Simulation summary

* orthorhombic MgIrGe(101) slab (space group Pnma, no. 62): r2SCAN meta-GGA (remark: on (101), nearest to Ir and Mg) H$_2$O dissociation barrier relative to the adsorbed molecule at the r2SCAN level 0.42 eV, E$_{TS}$ for H$_2$O dissociation in r2SCAN -0.72 eV, E$_{ads}$(dissociated H$_2$O, adjacent fragments, r2SCAN) -1.66 eV